Computed values

RbSb₂ (space group No. 12), tellurium dopant on an antimony site, Wyckoff 4i, x = 0.43, y = 0, z = 0.18, growth conditions giving the defect its lowest formation energy by r2SCAN+rVV10 with HSE06 band edges → defect formation energy at mid-gap 1.10 eV
double perovskite WCa₃O₆, lanthanum dopant on a calcium site, crystallographic site 4e at (0.23, 0.06, 0.74), synthesis conditions most favoring the defect by r2SCAN with HSE06 band edges (remark: further charges may be stable) → defect formation energy at mid-gap -1.31 eV
B₆P (space group No. 166), hydrogen interstitial, Δμ at the growth limit of lowest defect ΔHf by r2SCAN with HSE06 band edges → defect formation energy at mid-gap 2.01 eV
RhGeTe (space group No. 61), oxygen dopant on a tellurium site, Δμ at the growth limit of lowest defect ΔHf by r2SCAN with HSE06 band edges → defect formation energy at mid-gap 2.81 eV
triclinic SmBO₃, oxygen-site vacancy, Wyckoff 2i, x = 0.03, y = 0.03, z = 0.77, growth conditions giving the defect its lowest formation energy by r2SCAN with HSE06 band edges (remark: further charges may be stable) → defect formation energy at mid-gap 0.78 eV
NbSeCl₃ (space group No. 13), sulfur dopant on a chlorine site, Wyckoff site 4g, x = 0.25, y = 0.05, z = 0.8, growth conditions minimizing the defect's E_form by r2SCAN+rVV10 with HSE06 band edges → defect formation energy at mid-gap 0.77 eV
Mg2OSe (space group Pmmn), Se vacancy, in the growth that favours it most by r2SCAN with HSE06 band edges → defect formation energy at mid-gap 1.04 eV
VCu₃Te₃S (space group No. 160), antisite vanadium on the copper sublattice, Δμ at the growth limit of lowest defect ΔHf by r2SCAN with HSE06 band edges → defect formation energy at mid-gap 1.78 eV
TeSe (space group No. 1), chlorine dopant on a selenium site, under growth conditions most conducive to the defect, on the 1a site at (0.5, 0.23, 0.68) by r2SCAN+rVV10 with HSE06 band edges (remark: further charges may be stable) → defect formation energy at mid-gap 0.91 eV
ordered Hg₀.₂₅Cd₀.₇₅Se (space group No. 31), antisite selenium on the mercury sublattice, Δμ at the growth limit of lowest defect ΔHf by r2SCAN+rVV10 with HSE06 band edges → defect formation energy at mid-gap 1.32 eV
AuAsO₄ (space group No. 15), cerium dopant on a gold site, chemical potential limit: equilibrium with host decomposition phases by r2SCAN with HSE06 band edges (remark: further charges may be stable) → defect formation energy at mid-gap 1.12 eV
Bi₃AcS₆ (space group No. 11), antisite actinium on the bismuth sublattice, crystallographic site 2e at (0.81, 0.25, 0.52), synthesis conditions most favoring the defect by r2SCAN+rVV10 with HSE06 band edges (remark: further charges may be stable) → defect formation energy at mid-gap -0.07 eV
MgCd2Te3 (space group Cc), Te on Cd's site, site 4a at 0.0 0.42 0.0, in the growth that favours it most by r2SCAN+rVV10 with HSE06 band edges → defect formation energy at mid-gap 1.76 eV
ordered Ba₀.₅Sr₀.₅ZnOSe (space group No. 156), nitrogen dopant on an oxygen site, 1c site (2/3, 1/3, 0.93), most favorable growth conditions for the defect by r2SCAN with HSE06 band edges → defect formation energy at mid-gap 2.97 eV
Ga₂Ca₃P₄ (space group No. 15), lithium dopant on a calcium site, 8f site at (0.12, 0.37, 0.98), most favorable growth conditions for the defect by r2SCAN with HSE06 band edges → defect formation energy at mid-gap 0.23 eV
Hf3ZrS8 (space group R-3m), interstitial Zr, in the growth that favours it most by r2SCAN+rVV10 with HSE06 band edges (remark: further charges may be stable) → defect formation energy at mid-gap -0.66 eV
WCaBa₂O₆ (space group No. 87), thulium dopant on a calcium site, Δμ at the growth limit of lowest defect ΔHf by r2SCAN with HSE06 band edges (remark: further charges may be stable) → defect formation energy at mid-gap -1.79 eV
pyrite-type PtN₂, phosphorus dopant on a nitrogen site, chemical potential limit: equilibrium with host decomposition phases by r2SCAN with HSE06 band edges → defect formation energy at mid-gap 1.28 eV
C₁₂H₁₈Al₂Cl₆S₂ (space group No. 15), hydrogen-site vacancy, 8f site at (0.05, 0.51, 0.22), in equilibrium with the host's decomposition products by r2SCAN+rVV10 with HSE06 band edges → defect formation energy at mid-gap 2.32 eV
ScO2 (space group C2/m), N on O's site, site 4i at 0.4 0 0.55, in equilibrium with the phases into which the crystal would decompose by r2SCAN with HSE06 band edges (remark: further charges may be stable) → defect formation energy at mid-gap 4.04 eV
In₃Sc₂YSe₆ (space group No. 12), selenium-site vacancy, Wyckoff 4i, x = 0.28, y = 0, z = 0.8, growth conditions giving the defect its lowest formation energy by r2SCAN+rVV10 with HSE06 band edges (remark: further charges may be stable) → defect formation energy at mid-gap 2.59 eV
CaBi2HfO6 (space group R3), Tb on Ca's site, in the growth that favours it most by r2SCAN with HSE06 band edges → defect formation energy at mid-gap 0.07 eV
Ga4AsP3 (space group P-43m), P vacancy, in the growth that favours it most by r2SCAN with HSE06 band edges → defect formation energy at mid-gap 2.46 eV
ZnCu₂GeTe₃S (space group No. 8), aluminum dopant on a germanium site, Δμ at the growth limit of lowest defect ΔHf by r2SCAN+rVV10 with HSE06 band edges → defect formation energy at mid-gap 0.46 eV